| Crystal | Symmetry | Theory | E_f [eV atom⁻¹] |
|---|---|---|---|
| NiCuSb2 | P-3m1, trigonal | r²SCAN | -0.13 |
| AlSbO3S | P-1, triclinic | r2SCAN+rVV10 | -2.00 |